First-principles data

CsAgC2 [P4/mmm] was studied in DFT-PBEsol, where its isotropic shear modulus μ (Hill approximation) equals 12.28 GPa, its Hill Young's modulus E_H equals 31.98 GPa, its single-crystal elastic constant C11 equals 22.85 GPa, its single-crystal elastic constant C12 equals 13.67 GPa and its single-crystal elastic constant C13 equals 0.75 GPa. Within PET-OMat-S (machine-learned potential), MgNi3Ag2 [P-3m1] is found to have an isotropic shear modulus μ (Hill approximation) of 29.04 GPa, a Hill Young's modulus E_H of 80.65 GPa, a single-crystal elastic constant C11 of 208.4 GPa, a single-crystal elastic constant C12 of 91.61 GPa, a single-crystal elastic constant C13 of 61.94 GPa and a single-crystal elastic constant C33 of 240.4 GPa. Within MACE-MPA-0 (machine-learned potential), VSb3N5 [Cm] is found to have an isotropic shear modulus μ (Hill approximation) of 15.28 GPa, a Hill Young's modulus E_H of 42.34 GPa, a Poisson's ratio from the Hill-averaged bulk and shear moduli of 0.385, a longitudinal wave speed c_L in a polycrystal of 3.842 km s⁻¹, a polycrystalline shear wave velocity of 1.660 km s⁻¹ and a Debye temperature (elastic) of 220.8 K. In2AlF6 [C2/m] was studied in SevenNet-0 (machine-learned potential), where its isotropic shear modulus μ (Hill approximation) equals 13.21 GPa, its Hill Young's modulus E_H equals 35.50 GPa, its Poisson's ratio from the Hill-averaged bulk and shear moduli equals 0.344, its longitudinal wave speed c_L in a polycrystal equals 3.554 km s⁻¹, its polycrystalline shear wave velocity equals 1.734 km s⁻¹ and its Debye temperature (elastic) equals 232.3 K.